r2SCAN+rVV10 run on wurtz-stannite Ag₂CdSiS₄ finished: cell volume = 350.1 Å³, number of atoms in the cell = 16
vdW-DF run on BaSr₃Mg₂As₄ in Cm finished: unit cell volume = 632.8 Å³, number of formula units Z = 2
DFT-PBEsol run on Ba2B10O17 in P-1 (remark: it relaxed far from the starting structure) finished: volume of the unit cell (Z = 2) = 627.0 Å³
EAM (force field) run on Co₂Pt₆Cu₅Ni₃ in C2 finished: volume of the unit cell = 391.2 Å³, number of formula units Z = 2, volume per atom = 12.23 Å³
PET-MAD-S 1.6 (machine-learned potential) run on CaCP₂ in R-3m finished: unit-cell volume (hexagonal axes, Z = 3) = 321.3 Å³
RPBE run on alpha-BiNbO₄ finished: unit cell volume (Z = 4) = 364.1 Å³, volume per atom = 15.17 Å³
PET-OMat-S (machine-learned potential) run on In₂Ga₂PAs₃ in Pm finished: unit cell volume = 206.1 Å³, number of formula units Z = 1
vdW-DF run on Hf₃TaN in Pm-3m finished: conventional cell volume = 90.38 Å³, number of atoms in the cell = 5
DFT-r2SCAN run on Ta₂V₂Cr₇WMo₄ in I-42m finished: volume of the unit cell (32 atoms) = 441.8 Å³, volume per atom = 13.81 Å³
DFT-r2SCAN run on Y2Hf7N10 in C2/m finished: volume of the conventional unit cell = 512.2 Å³, number of atoms in the cell = 38
DFT-r2SCAN run on LaSbS3 in P21/c finished: unit-cell volume = 480.8 Å³, number of atoms in the cell = 20
r2SCAN+rVV10 run on Mg2HgTe2Se in Cmc21 finished: conventional cell volume (Z = 4) = 755.8 Å³, volume per atom = 31.49 Å³
DFT-PBEsol run on Ga₄CN₂O in I-42m finished: volume of the conventional unit cell (Z = 2) = 188.1 Å³, volume per atom = 11.75 Å³
DFT-PBEsol run on AgSO4 in P-1 finished: volume of the unit cell (Z = 2) = 168.6 Å³
rSCAN run on Mg₃AsP in Cmme finished: unit cell volume (20 atoms) = 448.3 Å³, volume per atom = 22.41 Å³
DFT-r2SCAN run on Ba₂Pd₆InB in Fm-3m finished: cell volume V = 864.0 Å³, number of atoms in the cell = 40